At the PET-MAD-S 1.6 (machine-learned potential) level, monoclinic In₄SSe [Pm] shows a conventional cell volume of 155.3 Å³ and a number of formula units Z of 1.